Computed values

## monoclinic chromium zirconium selenide (CrZrSe$_4$) (space group P2/m, No. 10)
r2SCAN+rVV10 results
shear modulus G: 19.9 GPa
Young's modulus: 51.3 GPa
transverse contraction ratio: 0.29
density: 5.58 g/cm3
bulk modulus: 37.2 GPa
universal elastic anisotropy (A$_U$): 2.0

## tetragonal BrNbO$_2$ (space group P4/n, No. 85)
DFT-r2SCAN results
shear modulus G: 16 GPa
Young's modulus: 42 GPa

## orthorhombic intermetallic SrNi$_2$Ga$_2$ (space group Fddd, No. 70)
DFT-r2SCAN results
shear modulus G: 13.3 GPa
Young's modulus: 37.5 GPa
transverse contraction ratio: 0.42
density: 6.13 g/cm3
bulk modulus: 70.5 GPa
universal elastic anisotropy (A$_U$): 4.6

## Y12Co6Bi (space group Im-3)
DFT-r2SCAN results
shear modulus G: 31.4 GPa
Young's modulus: 79.2 GPa
transverse contraction ratio: 0.26
density: 5.82 g/cm3
bulk modulus: 55.2 GPa
universal elastic anisotropy (A$_U$): 0.00

## tetragonal As$_5$Ge$_3$Ta$_4$ (space group P$\bar{4}$2m, No. 111)
DFT-PBEsol results
shear modulus G: 84 GPa
Young's modulus: 213 GPa

## tetragonal intermetallic TaNb$_2$Al$_2$ (space group P4/mbm, No. 127)
DFT-r2SCAN results
shear modulus G: 114 GPa
Young's modulus: 280 GPa
transverse contraction ratio: 0.23
density: 8.24 g/cm3
bulk modulus: 173 GPa
universal elastic anisotropy (A$_U$): 0.13

## ZrPd4Au4 (space group I4/mmm)
DFT-r2SCAN results
shear modulus G: 54 GPa
Young's modulus: 147 GPa

## orthorhombic intermetallic Ca$_2$Pd$_2$Sn (space group Fdd2, No. 43)
DFT-r2SCAN results
shear modulus G: 23.2 GPa
Young's modulus: 61.7 GPa
transverse contraction ratio: 0.33
density: 5.90 g/cm3
bulk modulus: 60.2 GPa
universal elastic anisotropy (A$_U$): 0.44

## ZnCo2O3(O2) (space group C2/m)
DFT-r2SCAN results
shear modulus G: 52 GPa
Young's modulus: 138 GPa

## orthorhombic magnesium zirconium carbide (MgZr$_3$C) (space group Cmcm, No. 63)
DFT-r2SCAN results
shear modulus G: 57.7 GPa
Young's modulus: 145 GPa
transverse contraction ratio: 0.26
density: 5.30 g/cm3
bulk modulus: 97.6 GPa
universal elastic anisotropy (A$_U$): 0.59

## trigonal ordered Sr$_{0.5}$Ca$_{0.5}$AgZn (space group P$\bar{3}$m1, No. 164)
DFT-r2SCAN results
shear modulus G: 16.5 GPa
Young's modulus: 44.1 GPa
transverse contraction ratio: 0.34
density: 5.43 g/cm3
bulk modulus: 42.0 GPa
universal elastic anisotropy (A$_U$): 0.30

## hexagonal AsC$_2$Hf$_4$S (space group P$\bar{6}$m2, No. 187)
DFT-r2SCAN results
shear modulus G: 125 GPa
Young's modulus: 305 GPa
transverse contraction ratio: 0.22
density: 11.4 g/cm3
bulk modulus: 181 GPa
universal elastic anisotropy (A$_U$): 0.15

## orthorhombic intermetallic La$_6$Mg$_5$In (space group Cmmm, No. 65)
DFT-r2SCAN results
shear modulus G: 20.4 GPa
Young's modulus: 51.4 GPa
transverse contraction ratio: 0.26
density: 4.72 g/cm3
bulk modulus: 36.0 GPa
universal elastic anisotropy (A$_U$): 3.1

## tetragonal Ba$_3$O$_5$SSc$_2$ (space group P4/mmm, No. 123)
DFT-r2SCAN results
shear modulus G: 41.7 GPa
Young's modulus: 108 GPa
transverse contraction ratio: 0.30
density: 5.19 g/cm3
bulk modulus: 84.6 GPa
universal elastic anisotropy (A$_U$): 0.90

## tetragonal intermetallic Co$_2$ZnGa (space group I4/mmm, No. 139)
DFT-r2SCAN results
shear modulus G: 87 GPa
Young's modulus: 216 GPa

## orthorhombic scandium germanide (Sc$_3$Ge$_7$) (space group Cmmm, No. 65)
DFT-PBEsol results
shear modulus G: 51 GPa
Young's modulus: 128 GPa

## triclinic B$_9$Bi$_2$S$_9$ (space group P$\bar{1}$, No. 2)
r2SCAN+rVV10 results
shear modulus G: 28 GPa
Young's modulus: 69 GPa

## Ba2AgGaN (space group P21/m)
r2SCAN+rVV10 results
shear modulus G: 12.2 GPa
Young's modulus: 32.4 GPa
transverse contraction ratio: 0.33
density: 5.71 g/cm3
bulk modulus: 28.8 GPa
universal elastic anisotropy (A$_U$): 0.97

## triclinic Ag$_3$GdIr$_3$LiO$_{32}$S$_8$ (space group P$\bar{1}$, No. 2)
DFT-r2SCAN results
shear modulus G: 26 GPa
Young's modulus: 68 GPa

## rhombohedral rubidium cadmium phosphide (RbCd$_4$P$_3$) (space group R$\bar{3}$m, No. 166)
r2SCAN+rVV10 results
shear modulus G: 26 GPa
Young's modulus: 65 GPa

## tetragonal Os$_2$RuSnTa$_2$TiW$_3$ (space group P4/nmm, No. 129)
DFT-r2SCAN results
shear modulus G: 127 GPa
Young's modulus: 330 GPa

## SrPt2In (space group R-3m)
DFT-r2SCAN results
shear modulus G: 30.1 GPa
Young's modulus: 78.2 GPa
transverse contraction ratio: 0.30
density: 10.2 g/cm3
bulk modulus: 60.1 GPa
universal elastic anisotropy (A$_U$): 1.2

## monoclinic CuH$_{10}$C$_{10}$P$_2$O$_2$I (space group C2, No. 5)
r2SCAN+rVV10 results
shear modulus G: 4.6 GPa
Young's modulus: 12.3 GPa
transverse contraction ratio: 0.33
density: 2.19 g/cm3
bulk modulus: 11.5 GPa
universal elastic anisotropy (A$_U$): 1.8

## cubic intermetallic HfRuIrGa (space group F$\bar{4}$3m, No. 216)
DFT-r2SCAN results
shear modulus G: 116 GPa
Young's modulus: 299 GPa
transverse contraction ratio: 0.29
density: 14.7 g/cm3
bulk modulus: 232 GPa
universal elastic anisotropy (A$_U$): 0.01

## tetragonal calcium iridium phosphide (CaIr$_4$P$_3$) (space group P4/mmm, No. 123)
DFT-r2SCAN results
shear modulus G: 97.7 GPa
Young's modulus: 248 GPa
transverse contraction ratio: 0.27
density: 12.3 g/cm3
bulk modulus: 171 GPa
universal elastic anisotropy (A$_U$): 0.88

## rhombohedral InS$_2$Sb (space group R$\bar{3}$m, No. 166)
r2SCAN+rVV10 results
shear modulus G: 19.0 GPa
Young's modulus: 52.1 GPa
transverse contraction ratio: 0.37
density: 5.08 g/cm3
bulk modulus: 63.0 GPa
universal elastic anisotropy (A$_U$): 8.1

## monoclinic Br$_3$OPa (space group C2/m, No. 12)
r2SCAN+rVV10 results
shear modulus G: 9.5 GPa
Young's modulus: 24.5 GPa
transverse contraction ratio: 0.29
density: 5.62 g/cm3
bulk modulus: 16.9 GPa
universal elastic anisotropy (A$_U$): 4.2

## tetragonal NSc$_5$Se$_4$ (space group I4/m, No. 87)
DFT-r2SCAN results
shear modulus G: 51.4 GPa
Young's modulus: 129 GPa
transverse contraction ratio: 0.25
density: 4.91 g/cm3
bulk modulus: 85.3 GPa
universal elastic anisotropy (A$_U$): 0.29

## rhombohedral F6InSc (space group R-3)
DFT-r2SCAN results
shear modulus G: 23 GPa
Young's modulus: 43 GPa

## monoclinic gadolinium titanium oxide (Gd$_2$TiO$_5$) (space group P2$_1$/c, No. 14)
DFT-r2SCAN results
shear modulus G: 37.1 GPa
Young's modulus: 100 GPa
transverse contraction ratio: 0.35
density: 6.39 g/cm3
bulk modulus: 105 GPa
universal elastic anisotropy (A$_U$): 4.9

## NbWNi6 (space group P4/mmm)
DFT-r2SCAN results
shear modulus G: 102 GPa
Young's modulus: 270 GPa

## triclinic CaCoO$_7$P$_2$ (space group P$\bar{1}$, No. 2)
r2SCAN+U results
shear modulus G: 41.7 GPa
Young's modulus: 106 GPa
transverse contraction ratio: 0.27
density: 3.60 g/cm3
bulk modulus: 70.4 GPa
universal elastic anisotropy (A$_U$): 1.9